Computed values

We ran r2SCAN+D4 on lithium selenogallate [#33] and found that its conventional cell volume is 369.3 Å³ and its number of atoms in the cell is 16.

We ran GGA-PBEsol on MgZnCdGe3As6 [P1] and found that its cell volume V is 287.8 Å³ and its number of formula units Z is 1.